Computed values

When RuCuZn2 (Pm-3m) is calculated with PBEsol+DMFT, the Sommerfeld coefficient γ is 10.112 mJ/(mol K²).

When orthorhombic Co<sub>3</sub>PdNi (Cmcm) is calculated with PBEsol+DMFT, the Sommerfeld coefficient γ is 81.85 mJ/(mol K²).

We ran PBEsol+DMFT on the (10-10) facet of hexagonal Pt<sub>5</sub>Ni (P-62m) (4.1 Å thick layer) and found that its Sommerfeld coefficient γ is 52.662 mJ/(mol K²).

We ran PBEsol+DMFT on cubic CoAl<sub>7</sub> (Fm-3m) and found that its Sommerfeld coefficient γ is 10.784 mJ/(mol K²).

When cubic ZrTaMo<sub>2</sub> (Fm-3m) (same cell size and shape as ZrTaNb<sub>2</sub>) is calculated with PBEsol+DMFT, the Sommerfeld coefficient γ is 14.108 mJ/(mol K²).

When hexagonal ScNb<sub>3</sub>Zr<sub>2</sub> (P-62m) (same cell size and shape as ScHf<sub>3</sub>Zr<sub>2</sub>) is calculated with PBEsol+DMFT, the Sommerfeld coefficient γ is 25.254 mJ/(mol K²).

When tetragonal PtNi<sub>2</sub>Ga (P4/mmm) is calculated with PBEsol+DMFT, the Sommerfeld coefficient γ is 22.524 mJ/(mol K²).

We ran PBEsol+DMFT on orthorhombic Cu<sub>2</sub>CoS<sub>3</sub> (Pmmn) (-0.5% [001] uniaxial strain) and found that its Sommerfeld coefficient γ is 6.840 mJ/(mol K²).

When monoclinic TiZrVTe<sub>6</sub> (Cm) is calculated with PBEsol+DMFT, the Sommerfeld coefficient γ is 52.470 mJ/(mol K²).

When orthorhombic MoW<sub>3</sub>NiSi<sub>7</sub> (Pmm2) is calculated with PBEsol+DMFT, the Sommerfeld coefficient γ is 14.45 mJ/(mol K²).

When cubic Ni<sub>2</sub>AuSn (Fm-3m) is calculated with PBEsol+DMFT, the Sommerfeld coefficient γ is 6.120 mJ/(mol K²).

We ran PBEsol+DMFT on tetragonal Cu<sub>2</sub>OSe (I-42d) and found that its Sommerfeld coefficient γ is 3.512 mJ/(mol K²).

When the (001) facet of monoclinic PdAgO<sub>2</sub> (P2/m) (14.0 Å thick layer) is calculated with PBEsol+DMFT, the Sommerfeld coefficient γ is 10.640 mJ/(mol K²).